Calculated properties

Calculations on α-manganous sulfide (Fm-3m) with r2SCAN yield a mean CLTE (1000 K) of 15.5 ppm/°C.
Calculations on wurtzite-derived zinc silicon nitride with r2SCAN yield a mean CLTE (1000 K) of 6.5 ppm/°C and a mean CLTE (1300 K) of 6.6 ppm/°C.
Calculations on Mo (molybdenum) with r2SCAN yield a mean CLTE (1000 K) of 5.4 ppm/°C and a mean CLTE (1300 K) of 5.4 ppm/°C.
Calculations on CoB (Pnma) with r2SCAN yield a mean CLTE (100 K) of 2.4 ppm/°C, a mean CLTE (200 K) of 5.7 ppm/°C, a mean CLTE (300 K) of 7.5 ppm/°C, a mean CLTE (400 K) of 8.5 ppm/°C, a mean CLTE (500 K) of 9.1 ppm/°C and a mean CLTE (700 K) of 9.7 ppm/°C.
With r2SCAN, we obtain for Cu7LaO12 (Im-3) a mean CLTE (1000 K) of 10.3 ppm/°C and a mean CLTE (1300 K) of 10.4 ppm/°C.
With r2SCAN, we obtain for Sr2TaN3 (C2/c) a mean CLTE (100 K) of 6.7 ppm/°C, a mean CLTE (200 K) of 9.0 ppm/°C, a mean CLTE (300 K) of 9.9 ppm/°C, a mean CLTE (400 K) of 10.3 ppm/°C, a mean CLTE (500 K) of 10.6 ppm/°C and a mean CLTE (700 K) of 10.8 ppm/°C.
Calculations on Pd2La2O5 (P4_2/m) with r2SCAN yield a mean CLTE (100 K) of 4.3 ppm/°C, a mean CLTE (200 K) of 7.3 ppm/°C, a mean CLTE (300 K) of 8.7 ppm/°C, a mean CLTE (400 K) of 9.3 ppm/°C, a mean CLTE (500 K) of 9.7 ppm/°C and a mean CLTE (700 K) of 10.0 ppm/°C.
With r2SCAN, we obtain for Lu2CaO4 (Pnma) a mean CLTE (100 K) of 6.1 ppm/°C, a mean CLTE (200 K) of 9.7 ppm/°C, a mean CLTE (300 K) of 11.3 ppm/°C, a mean CLTE (400 K) of 12.0 ppm/°C, a mean CLTE (500 K) of 12.3 ppm/°C and a mean CLTE (700 K) of 12.7 ppm/°C.
With r2SCAN, we obtain for IrO2 (P42/mnm) a mean CLTE (100 K) of 0.9 ppm/°C, a mean CLTE (200 K) of 2.2 ppm/°C, a mean CLTE (300 K) of 3.3 ppm/°C, a mean CLTE (400 K) of 4.1 ppm/°C, a mean CLTE (500 K) of 4.6 ppm/°C and a mean CLTE (700 K) of 5.1 ppm/°C. In the lab, it shows a linear thermal expansion coefficient of 3.8 10⁻⁶/K (in the basal plane, 300 K).
Calculations on BaNb4O6 (P4/mmm) with r2SCAN yield a mean CLTE (1000 K) of 8.1 ppm/°C and a mean CLTE (1300 K) of 8.2 ppm/°C.
Calculations on Mn3C (Pnma) with r2SCAN yield a mean CLTE (100 K) of 5.6 ppm/°C, a mean CLTE (200 K) of 10.1 ppm/°C, a mean CLTE (300 K) of 11.8 ppm/°C, a mean CLTE (400 K) of 12.4 ppm/°C, a mean CLTE (500 K) of 12.7 ppm/°C and a mean CLTE (700 K) of 12.9 ppm/°C. In experiments on it, the linear thermal expansion coefficient is 7 10⁻⁶/K.
Calculations on Ru3W (P-6m2) with r2SCAN yield a mean CLTE (1000 K) of 7.5 ppm/°C and a mean CLTE (1300 K) of 7.6 ppm/°C.
With r2SCAN, we obtain for Al8ZrC7 (R-3m) a mean CLTE (1000 K) of 8.3 ppm/°C and a mean CLTE (1300 K) of 8.4 ppm/°C.